[r2SCAN meta-GGA] Sr2Pt2In in Immm, no. 71: magnitude of e²qQ/h at the In site = 308 MHz, highest pure quadrupole resonance frequency of indium = 50.7 MHz
[r2SCAN meta-GGA] La2ScTaO7 in Imma, no. 74: magnitude of e²qQ/h at the Ta site = 1967 MHz, highest pure quadrupole resonance frequency of tantalum = 415 MHz
[r2SCAN meta-GGA] ZnGa4 in P4/mmm: magnitude of e²qQ/h at the Ga site = 8.91 MHz, highest pure quadrupole resonance frequency of gallium = 4.46 MHz
[r²SCAN+rVV10] Ba2In2Bi2As in C2/m: magnitude of e²qQ/h at the In site = 59.7 MHz, highest pure quadrupole resonance frequency of indium = 9.88 MHz, zz component of the Bi electric-field-gradient tensor in its principal axis system = -83.5 ×10²¹ V/m², Bi-site field-gradient asymmetry parameter = 0.17, magnitude of e²qQ/h at the Bi site = 852 MHz, highest pure quadrupole resonance frequency of bismuth = 142 MHz
[r2SCAN meta-GGA] PdAu6Al2 in C2/m, no. 12: magnitude of e²qQ/h at the Al site = 4.52 MHz, highest pure quadrupole resonance frequency of aluminum = 1.24 MHz
[r2SCAN meta-GGA] RbSr2AtO6 in R-3, no. 148: magnitude of e²qQ/h at the O site = 8.68 MHz, highest pure quadrupole resonance frequency of oxygen = 2.60 MHz
[r2SCAN meta-GGA] SrAl2SiO6 in C2/c, no. 15: magnitude of e²qQ/h at the Al site = 11.4 MHz, highest pure quadrupole resonance frequency of aluminum = 3.12 MHz, zz component of the Si electric-field-gradient tensor in its principal axis system = 0.97 ×10²¹ V/m², Si-site field-gradient asymmetry parameter = 0.83
[r2SCAN meta-GGA] NbV2Pd9 in P4/mmm, no. 123: magnitude of e²qQ/h at the V site = 2.65 MHz, highest pure quadrupole resonance frequency of vanadium = 0.568 MHz
[r2SCAN meta-GGA] ZnGeF6 in P-31c, no. 163: magnitude of e²qQ/h at the Ge site = 2.54 MHz, highest pure quadrupole resonance frequency of germanium = 0.424 MHz, zz component of the F electric-field-gradient tensor in its principal axis system = 16.1 ×10²¹ V/m², F-site field-gradient asymmetry parameter = 0.21
[r2SCAN meta-GGA] BaCu2Ge in Pmmn, no. 59: magnitude of e²qQ/h at the Cu site = 42.7 MHz, highest pure quadrupole resonance frequency of copper = 21.4 MHz, zz component of the Ge electric-field-gradient tensor in its principal axis system = 1.94 ×10²¹ V/m², Ge-site field-gradient asymmetry parameter = 0.16, magnitude of e²qQ/h at the Ge site = 9.20 MHz, highest pure quadrupole resonance frequency of germanium = 1.53 MHz
[r2SCAN meta-GGA] LaMn4Sb12 in Im-3, no. 204: magnitude of e²qQ/h at the Mn site = 2.13 MHz, highest pure quadrupole resonance frequency of manganese = 0.598 MHz, zz component of the Sb electric-field-gradient tensor in its principal axis system = -17.5 ×10²¹ V/m², Sb-site field-gradient asymmetry parameter = 0.50, magnitude of e²qQ/h at the Sb site = 230 MHz, highest pure quadrupole resonance frequency of antimony = 66.0 MHz
[r2SCAN meta-GGA] BaLaAuO3 in Cmcm: magnitude of e²qQ/h at the La site = 109 MHz, highest pure quadrupole resonance frequency of lanthanum = 22.6 MHz
[r2SCAN meta-GGA] La2TiPt4Ga3 in P-4m2: magnitude of e²qQ/h at the Ti site = 5.79 MHz, highest pure quadrupole resonance frequency of titanium = 1.24 MHz
[r²SCAN+rVV10] Tl3InCr2Se6 in C2/m, no. 12: magnitude of e²qQ/h at the Cr site = 2.38 MHz, highest pure quadrupole resonance frequency of chromium = 1.23 MHz
[r2SCAN meta-GGA] Mg3Ni2Ir3B in P-62m, no. 189: magnitude of e²qQ/h at the Ni site = 6.59 MHz, highest pure quadrupole resonance frequency of nickel = 3.29 MHz, zz component of the B electric-field-gradient tensor in its principal axis system = -0.22 ×10²¹ V/m², B-site field-gradient asymmetry parameter = 0.00, magnitude of e²qQ/h at the B site = 0.217 MHz
[r²SCAN+rVV10] C10H10Cl4CuN2S in P-1: magnitude of e²qQ/h at the S site = 35.7 MHz, highest pure quadrupole resonance frequency of sulfur = 20.1 MHz
[r²SCAN+rVV10] SrCaMgSbAs in Cmc2_1, no. 36: magnitude of e²qQ/h at the As site = 40.9 MHz, highest pure quadrupole resonance frequency of arsenic = 20.5 MHz
[r²SCAN+U+rVV10] NiO2 in R-3m, no. 166: magnitude of e²qQ/h at the O site = 2.50 MHz, highest pure quadrupole resonance frequency of oxygen = 0.749 MHz
[r²SCAN+rVV10] LaInTe2 in R3m, no. 160: magnitude of e²qQ/h at the In site = 50.8 MHz, highest pure quadrupole resonance frequency of indium = 8.46 MHz
[r2SCAN meta-GGA] Na2HgGaF8 in Cmmm, no. 65: magnitude of e²qQ/h at the Ga site = 33.7 MHz, highest pure quadrupole resonance frequency of gallium = 17.5 MHz
[r²SCAN+rVV10] Rb2Pb2BiSb in P3m1, no. 156: magnitude of e²qQ/h at the Sb site = 209 MHz, highest pure quadrupole resonance frequency of antimony = 62.6 MHz
[r²SCAN+U] BaTm2CuO5 in Pnma: magnitude of e²qQ/h at the Cu site = 71.1 MHz, highest pure quadrupole resonance frequency of copper = 35.6 MHz
[r2SCAN meta-GGA] BaScZn10 in Pmmm, no. 47: magnitude of e²qQ/h at the Sc site = 7.00 MHz, highest pure quadrupole resonance frequency of scandium = 1.45 MHz
[r2SCAN meta-GGA] Ni4CuAl in P-1, no. 2: magnitude of e²qQ/h at the Al site = 2.71 MHz, highest pure quadrupole resonance frequency of aluminum = 0.795 MHz